MACE-MPA-0 (machine-learned potential) predicts that CoGa2S4 [I-4] has a cell volume (Z = 2) of 290.4 Å³ and a volume per atom of 20.74 Å³.
HSE predicts that NaNiF4 [Cmc21, orthorhombic] has a cell volume (24 atoms) of 295.4 Å³.
SevenNet-l3i5 (machine-learned potential) predicts that MgYCu2 [Fm-3m] has a cell volume of 290.9 Å³ and a number of atoms in the cell of 16.
GGA-PBE predicts that Ba3ClF5 [P21/m, monoclinic] has a cell volume of 366.3 Å³ and a number of formula units Z of 2.
r²SCAN gives Y2Cu3Au [Fmmm, orthorhombic] a cell volume (Z = 8) of 917.8 Å³.
r2SCAN+D3(BJ) predicts that SrCu2O4 [I41/a, tetragonal] has a cell volume of 331.1 Å³ and a number of formula units Z of 4.
HSE predicts that Mg2ZnN2 [I4/mmm] has a cell volume of 119.2 Å³ and a number of formula units Z of 2.
r²SCAN gives arsenopyrite-type RuSbTe [P21/c] a cell volume of 267.7 Å³ and a number of atoms in the cell of 12.
PET-OMAD-S (machine-learned potential) gives K2PtS2 [Immm, orthorhombic] a cell volume of 235.9 Å³ and a number of atoms in the cell of 10.
DFT-LDA predicts that ZrNbN [P3m1, trigonal] has a cell volume of 43.05 Å³ and a number of formula units Z of 1.
r²SCAN predicts that W6PtAg [Pm-3, cubic] has a cell volume (8 atoms) of 126.5 Å³.
GGA-PBEsol predicts that MgZn2Hg2Se2Te3 [P1] has a cell volume of 582.9 Å³ and a number of formula units Z of 2.
r²SCAN gives Sr2NiO3F [P4/nmm, tetragonal] a cell volume (Z = 2) of 186.0 Å³ and a volume per atom of 13.28 Å³.
r²SCAN gives Pd4Zn3Al [I4/mmm, tetragonal] a cell volume of 224.0 Å³ and a number of formula units Z of 2.
rev-vdW-DF2 predicts that PbSiCSn [P3m1, trigonal] has a cell volume of 257.9 Å³ and a number of atoms in the cell of 12.
r²SCAN gives Cr3Fe3Ge2B [P-62m, hexagonal] a cell volume (9 atoms) of 107.3 Å³ and a volume per atom of 11.92 Å³.
DFT-LDA predicts that CePdP [P63/mmc, hexagonal] has a cell volume of 113.4 Å³ and a number of formula units Z of 2.
r2SCAN+rVV10 predicts that PbCdSn2Te4 [C2/m, monoclinic] has a cell volume of 501.3 Å³ and a number of formula units Z of 2.
N12 gives rutile-type ZrO2 [P42/mnm] a cell volume of 75.36 Å³ and a number of atoms in the cell of 6.
r²SCAN gives FrH [Fm-3m, cubic] a cell volume of 275.2 Å³ and a number of formula units Z of 4.
DFT-LDA predicts that SnSi4C [P3m1, trigonal] has a cell volume of 207.6 Å³, a number of formula units Z of 2 and a volume per atom of 17.30 Å³.
r²SCAN gives Co2TaAl [Fm-3m] a cell volume of 207.7 Å³ and a number of atoms in the cell of 16.
r2SCAN+D3(BJ) predicts that MoTe2 [P21/m] has a cell volume of 307.7 Å³ and a number of atoms in the cell of 12.
MACE-MPA-0 (machine-learned potential) predicts that CdHgSTe [R3m] has a cell volume (hexagonal axes) of 761.4 Å³ and a number of atoms in the cell of 24.
r²SCAN predicts that AlHf3N5 [Pm, monoclinic] has a cell volume of 227.0 Å³, a number of formula units Z of 2 and a volume per atom of 12.61 Å³.
r2SCAN+D3(BJ) predicts that GaBSb2 [R3m, rhombohedral] has a cell volume (hexagonal axes) of 276.2 Å³ and a number of atoms in the cell of 12.
GGA-PBE predicts that Ge2Sb2Te5 [Cm, monoclinic] has a cell volume (18 atoms) of 580.0 Å³ and a volume per atom of 32.22 Å³.
DFT-LDA gives fcc Co a cell volume of 40.49 Å³, a number of atoms in the cell of 4 and a volume per atom of 10.12 Å³.
r²SCAN predicts that TaIr4Al5 [P4/mmm, tetragonal] has a cell volume of 140.4 Å³ and a number of formula units Z of 1.
HSEsol+SOC predicts that Nb4Ta3Mo2 [P-3m1, trigonal] has a cell volume (Z = 1) of 152.0 Å³.
SevenNet-l3i5 (machine-learned potential) gives Y5O [R-3m, rhombohedral] a cell volume (hexagonal axes) of 488.3 Å³, a number of atoms in the cell of 18 and a volume per atom of 27.13 Å³.
GFN1-xTB (tight binding) predicts that In2Ga3AlN6 [P3m1] has a cell volume of 170.8 Å³ and a number of atoms in the cell of 12.